Computed values

| formula | space group | case | theory | remark | result |
|---|---|---|---|---|---|
| CoGeTe | Pbca, No. 61 | - | r²SCAN | - | ΔH_f -0.12 eV/atom |
| Tl6TeO12 | R-3, No. 148 | electrons | r2SCAN with spin–orbit coupling | The undoped crystal's own electrons and holes change the coefficient by 10 μV/K or more up to 10¹⁸ per cm³ at 300 K, up to 10¹⁹ at 600 K and up to 10¹⁹ at 900 K, and the second set's often at heavier doping and lower temperature too. Those values hang on the gap, and on giving electrons and holes the same relaxation time. r2SCAN usually makes a gap too narrow. HSE06 gives these bands a gap of 0.81 eV | highest power factor normalised by the relaxation time at 300 K 1.5 ×10¹⁰ W/(m K² s); highest power factor normalised by the relaxation time at 600 K 3.9 ×10¹⁰ W/(m K² s); highest power factor normalised by the relaxation time at 900 K 6.7 ×10¹⁰ W/(m K² s) |
| CoReV2 | Fm-3m, No. 225 | - | r²SCAN | - | ΔH_f -0.25 eV/atom |
| hexagonal Rb3Bi | P63/mmc | - | HSE06 with spin–orbit coupling | - | intrinsic S at T = 300 K (DOS scattering model) -15 μV K⁻¹; intrinsic S at T = 600 K (DOS scattering model) -20 μV K⁻¹; intrinsic S at T = 900 K (DOS scattering model) -21 μV K⁻¹ |
| double perovskite MoLa2LiO6 | - | - | r2SCAN+U | - | hole mass 13° off the c-axis 6.8 m_e; b-axis hole mass m_h,b 9.6 m_e; hole mass 13° off the bc-plane normal 18 m_e |
| Al3NP2 | P6_3mc, No. 186 | - | HSE | - | calculated smallest valence-to-conduction band gap at the same k-point 0.921 eV |
| Cr4GaAuS8 | F-43m, No. 216 | - | r²SCAN | - | band center ε_3d − E_VBM of occupied Cr states -2.26 eV; number of 3p electrons per sulfur atom in filled states 4.7; band center ε_3p − E_VBM of occupied S states -3.39 eV |
| Cs5IF4 | C2/m, No. 12 | - | r2SCAN+rVV10 | - | calculated electronic band gap 3.91 eV |
| BaN6 | P2_1/m, No. 11 | O_N, 2e site (0.78, 0.25, 0.58) | r2SCAN with HSE06 band edges | further charges may be stable | zero-phonon line energy E_ZPL for capture of a hole by the defect with charge -1 2.77 eV; average vibrational quantum for hole capture by a center of charge -1 56 meV; emission FWHM at 300 K for hole capture in charge state -1 0.75 eV |
| Co5V3 | Cmmm, No. 65 | - | r²SCAN | - | ε_2 at 3 eV excluding the intraband (Drude) term 29; ε_2 at 5 eV excluding the intraband (Drude) term 7.8 |
| Ta2GeC | P6_3/mmc, No. 194 | - | r²SCAN | - | reflectivity for light of wavelength 450 nm 48 %; reflectivity for light of wavelength 550 nm 50 %; reflectivity for light of wavelength 633 nm 56 %; reflectivity for light of wavelength 650 nm 57 % |
| GaZn2La3 | P4/mmm, No. 123 | under biaxial strain of +1.5% in the (100) plane, other dimensions fixed | BLYP | - | mean density of states in a window of roughly ±0.2 eV centred on E_F 1.196 states/eV per atom; energy relative to the unstrained structure 3.644 meV/atom; mean in-plane stress σ_∥ (positive = tensile) 1.215 GPa |
| Al13Ru4 | C2/m, No. 12 | - | r²SCAN | - | worst-axis ρ_0λ 56.2 ×10⁻¹⁶ Ω m² |
| Rh5NbHf6 | Immm, No. 71 | - | r²SCAN | - | mean atomic volume 17.4 Å³/atom |
| full-Heusler VCo2Si | - | - | r²SCAN | - | average phonon frequency of the Co atoms 209 cm-1; average phonon frequency of the V atoms 252 cm-1; average phonon frequency of the Si atoms 311 cm-1 |
| FeMn8Sr8Na7H48(1 -1 0) | P1, No. 1 | - | r²SCAN | may be polar | surface energy per unit area 0.39 J m⁻² |